CuZrSc (No. 12); r²SCAN; E$_{hull}$: 61 meV/atom; crystal binding energy relative to isolated atoms: 4.66 eV per atom; DOS at the Fermi level: 0.78 per eV per atom; band value of the electronic specific heat coefficient: 5.55 mJ/(mol K²); D$_{calc}$: 5.71 g/cm3
Rh$_4$NiTi$_5$ (No. 123); r²SCAN; E$_{hull}$: 50 meV/atom; crystal binding energy relative to isolated atoms: 5.67 eV per atom; DOS at the Fermi level: 1.10 per eV per atom; band value of the electronic specific heat coefficient: 25.9 mJ/(mol K²); D$_{calc}$: 8.13 g/cm3
Sc2W4Zn3C3 (C2/c); r²SCAN; E$_{hull}$: 27 meV/atom; crystal binding energy relative to isolated atoms: 5.89 eV per atom; DOS at the Fermi level: 0.42 per eV per atom; band value of the electronic specific heat coefficient: 11.9 mJ/(mol K²); D$_{calc}$: 10.56 g/cm3; formation energy E$_f$ calculated with spin–orbit coupling (SOC): -0.280 eV per atom
Y2PtAuIn4 (Amm2); r²SCAN; E$_{hull}$: 23 meV/atom; crystal binding energy relative to isolated atoms: 4.14 eV per atom; DOS at the Fermi level: 0.25 per eV per atom; band value of the electronic specific heat coefficient: 4.80 mJ/(mol K²); D$_{calc}$: 9.57 g/cm3; formation energy E$_f$ calculated with spin–orbit coupling (SOC): -0.776 eV per atom
Ce$_4$PbS$_8$ (No. 12); r²SCAN+rVV10; E$_{hull}$: 156 meV/atom; crystal binding energy relative to isolated atoms: 5.32 eV per atom; DOS at the Fermi level: 1.59 per eV per atom; band value of the electronic specific heat coefficient: 48.6 mJ/(mol K²); D$_{calc}$: 4.37 g/cm3; formation energy E$_f$ calculated with spin–orbit coupling (SOC): -1.836 eV per atom
Sr2CaPt4Zn3 (P-4m2); r²SCAN; E$_{hull}$: 77 meV/atom; crystal binding energy relative to isolated atoms: 4.04 eV per atom; DOS at the Fermi level: 0.40 per eV per atom; band value of the electronic specific heat coefficient: 9.5 mJ/(mol K²); D$_{calc}$: 9.47 g/cm3; formation energy E$_f$ calculated with spin–orbit coupling (SOC): -0.723 eV per atom
RhCu$_2$F$_6$ (No. 58); r²SCAN; E$_{hull}$: 88 meV/atom; crystal binding energy relative to isolated atoms: 3.73 eV per atom; DOS at the Fermi level: 0.38 per eV per atom; band value of the electronic specific heat coefficient: 8.10 mJ/(mol K²); D$_{calc}$: 4.95 g/cm3
BiY$_4$Sb$_3$ (No. 221); r²SCAN+rVV10; E$_{hull}$: 3 meV/atom; crystal binding energy relative to isolated atoms: 4.87 eV per atom; DOS at the Fermi level: 0.10 per eV per atom; band value of the electronic specific heat coefficient: 1.92 mJ/(mol K²); D$_{calc}$: 6.44 g/cm3; formation energy E$_f$ calculated with spin–orbit coupling (SOC): -1.335 eV per atom
AuNb$_4$C$_2$Sb (No. 187); r²SCAN; E$_{hull}$: 52 meV/atom; crystal binding energy relative to isolated atoms: 6.33 eV per atom; DOS at the Fermi level: 0.35 per eV per atom; band value of the electronic specific heat coefficient: 6.56 mJ/(mol K²); D$_{calc}$: 9.59 g/cm3; formation energy E$_f$ calculated with spin–orbit coupling (SOC): -0.466 eV per atom
PbTe$_3$ (No. 139); r²SCAN+rVV10; E$_{hull}$: 101 meV/atom; crystal binding energy relative to isolated atoms: 2.80 eV per atom; DOS at the Fermi level: 0.40 per eV per atom; band value of the electronic specific heat coefficient: 3.80 mJ/(mol K²); D$_{calc}$: 7.44 g/cm3; formation energy E$_f$ calculated with spin–orbit coupling (SOC): -0.115 eV per atom
ZnFe$_8$ (No. 139); r²SCAN; E$_{hull}$: 14 meV/atom; crystal binding energy relative to isolated atoms: 4.30 eV per atom; DOS at the Fermi level: 0.60 per eV per atom; band value of the electronic specific heat coefficient: 12.78 mJ/(mol K²); D$_{calc}$: 7.92 g/cm3
La$_4$SiAs$_2$Se (No. 10); r²SCAN+rVV10; E$_{hull}$: 42 meV/atom; crystal binding energy relative to isolated atoms: 5.51 eV per atom; DOS at the Fermi level: 0.13 per eV per atom; band value of the electronic specific heat coefficient: 2.48 mJ/(mol K²); D$_{calc}$: 5.74 g/cm3
AlWGe (No. 153); r²SCAN; E$_{hull}$: 20 meV/atom; crystal binding energy relative to isolated atoms: 5.22 eV per atom; DOS at the Fermi level: 0.58 per eV per atom; band value of the electronic specific heat coefficient: 4.14 mJ/(mol K²); D$_{calc}$: 10.53 g/cm3; formation energy E$_f$ calculated with spin–orbit coupling (SOC): -0.060 eV per atom
Fe$_2$Cs$_9$O$_8$ (No. 15); r²SCAN+U; E$_{hull}$: 8 meV/atom; DOS at the Fermi level: 0.55 per eV per atom; band value of the electronic specific heat coefficient: 24.7 mJ/(mol K²); D$_{calc}$: 4.92 g/cm3
MgSrBa$_2$ (No. 123); r²SCAN; E$_{hull}$: 26 meV/atom; crystal binding energy relative to isolated atoms: 1.92 eV per atom; DOS at the Fermi level: 0.96 per eV per atom; band value of the electronic specific heat coefficient: 9.00 mJ/(mol K²); D$_{calc}$: 3.05 g/cm3
CrCo3Ni (P-1); r²SCAN; E$_{hull}$: 168 meV/atom; crystal binding energy relative to isolated atoms: 4.31 eV per atom; DOS at the Fermi level: 0.84 per eV per atom; band value of the electronic specific heat coefficient: 9.90 mJ/(mol K²); D$_{calc}$: 8.66 g/cm3
Ag7Te2Se2 (Cm); r²SCAN; E$_{hull}$: 38 meV/atom; crystal binding energy relative to isolated atoms: 2.77 eV per atom; DOS at the Fermi level: 0.44 per eV per atom; band value of the electronic specific heat coefficient: 11.4 mJ/(mol K²); D$_{calc}$: 7.31 g/cm3; formation energy E$_f$ calculated with spin–orbit coupling (SOC): -0.073 eV per atom
Fe$_{17}$Ce$_2$H$_3$ (No. 166); r²SCAN; E$_{hull}$: 112 meV/atom; crystal binding energy relative to isolated atoms: 4.31 eV per atom; DOS at the Fermi level: 0.66 per eV per atom; band value of the electronic specific heat coefficient: 34.1 mJ/(mol K²); D$_{calc}$: 7.61 g/cm3
PtCo$_3$Te$_8$ (No. 12); r²SCAN+rVV10; E$_{hull}$: 19 meV/atom; crystal binding energy relative to isolated atoms: 3.66 eV per atom; DOS at the Fermi level: 0.40 per eV per atom; band value of the electronic specific heat coefficient: 11.3 mJ/(mol K²); D$_{calc}$: 8.32 g/cm3; formation energy E$_f$ calculated with spin–orbit coupling (SOC): -0.233 eV per atom
Ba4Cu3ScO9 (Pm-3n); r²SCAN; E$_{hull}$: 0.0 meV/atom; crystal binding energy relative to isolated atoms: 5.19 eV per atom; DOS at the Fermi level: 0.10 per eV per atom; band value of the electronic specific heat coefficient: 3.9 mJ/(mol K²); D$_{calc}$: 6.17 g/cm3
NiPd4Cu (P4/mmm); r²SCAN; E$_{hull}$: 2 meV/atom; crystal binding energy relative to isolated atoms: 4.21 eV per atom; DOS at the Fermi level: 0.67 per eV per atom; band value of the electronic specific heat coefficient: 9.48 mJ/(mol K²); D$_{calc}$: 11.06 g/cm3
AuRh$_2$Sc$_4$ (No. 166); r²SCAN; E$_{hull}$: 99 meV/atom; crystal binding energy relative to isolated atoms: 5.17 eV per atom; DOS at the Fermi level: 0.44 per eV per atom; band value of the electronic specific heat coefficient: 7.21 mJ/(mol K²); D$_{calc}$: 7.18 g/cm3; formation energy E$_f$ calculated with spin–orbit coupling (SOC): -0.834 eV per atom
Ga$_3$Rh$_4$La$_2$Ca (No. 115); r²SCAN; E$_{hull}$: 60 meV/atom; crystal binding energy relative to isolated atoms: 4.81 eV per atom; DOS at the Fermi level: 0.46 per eV per atom; band value of the electronic specific heat coefficient: 10.9 mJ/(mol K²); D$_{calc}$: 7.80 g/cm3
AlRhRuSc (No. 216); r²SCAN; E$_{hull}$: 26 meV/atom; crystal binding energy relative to isolated atoms: 5.74 eV per atom; DOS at the Fermi level: 0.58 per eV per atom; band value of the electronic specific heat coefficient: 5.44 mJ/(mol K²); D$_{calc}$: 7.76 g/cm3